Calculated properties

compound; symmetry; functional; result
barite-type SrSO₄; -; optB86b-vdW; volume of the conventional unit cell (24 atoms) 307.7 Å³
(C2H6O)(Cl2); P2/c; r2SCAN+D4; "volume of the conventional unit cell 263.3 Å³; number of atoms in the cell 22; volume per atom 11.97 Å³"